First-principles data

Task: estimate the r2SCAN result for CaRhH2 (space group P4/mmm, no. 123).
Answer: unit cell volume (4 atoms) 45.80 Å³ and volume per atom 11.45 Å³

Task: estimate the r2SCAN result for LiBi2 (space group Pnnm).
Answer: unit cell volume (6 atoms) 170.7 Å³ and volume per atom 28.45 Å³

Task: estimate the r2SCAN result for body-centered cubic silver.
Answer: unit cell volume 34.82 Å³ and number of atoms in the cell 2

Q: What does r2SCAN give for LuRu2CP (space group Cmcm, no. 63)?
A: The unit cell volume (20 atoms) is 283.8 Å³ and the volume per atom is 14.19 Å³.

Q: What does PBEsol give for TiNbCo2Al2 (space group Pm, no. 6)?
A: The unit cell volume is 81.61 Å³, the number of atoms in the cell is 6 and the volume per atom is 13.60 Å³.

Task: estimate the PBEsol result for Ta2W2C3Si (space group C2/m, no. 12).
Answer: unit cell volume (16 atoms) 193.9 Å³

Task: estimate the r2SCAN+U result for Ba2La2Co4O11 (space group Pmmm, no. 47).
Answer: unit cell volume 242.4 Å³ and number of atoms in the cell 19

Q: What does PET-OMat-S (machine-learned potential) give for ZrTi3C2 (space group Pm)?
A: The unit cell volume (6 atoms) is 86.05 Å³ and the volume per atom is 14.34 Å³.

Task: estimate the PBEsol result for CuAgHgSiTe4 (space group I-4, no. 82).
Answer: unit cell volume (Z = 2) 461.8 Å³

Q: What does PBE give for NbMo2 (space group Fmmm, no. 69)?
A: The unit cell volume is 197.8 Å³, the number of atoms in the cell is 12 and the volume per atom is 16.49 Å³.

Task: estimate the PET-OMat-S (machine-learned potential) result for TmHg (space group Pm-3m, no. 221).
Answer: unit cell volume 49.58 Å³, number of formula units Z 1 and volume per atom 24.79 Å³

Task: estimate the PET-OMat-S (machine-learned potential) result for δ-Ni2Al3 (space group P-3m1, no. 164).
Answer: unit cell volume (5 atoms) 69.02 Å³ and volume per atom 13.80 Å³

Task: estimate the PET-OMat-S (machine-learned potential) result for wurtzite lithium bromide.
Answer: unit cell volume (4 atoms) 102.3 Å³

Q: What does LDA give for Ga3AlN3Sb (space group P3m1, no. 156)?
A: The unit cell volume is 117.5 Å³, the number of atoms in the cell is 8 and the volume per atom is 14.69 Å³.

Task: estimate the rVV10 result for C4H6Cl10Si4 (space group P-1).
Answer: unit cell volume 438.4 Å³ and number of atoms in the cell 24

Q: What does PET-OMAD-S (machine-learned potential) give for C15 LaPt2?
A: The unit cell volume (24 atoms) is 470.4 Å³.